First-principles data

| Compound | Space group | Method | T_c (μ* = 0.10) [K] | T_c (μ* = 0.16) [K] |
|---|---|---|---|---|
| Ag3Pt | Pm-3m, #221 | DFT-r2SCAN | 0.00 | 0.00 |